First-principles data

SrGeSb2O8 in C2/m by DFT (r2SCAN) => mean distance from the Sb site to its 4 nearest neighbours 1.883 Å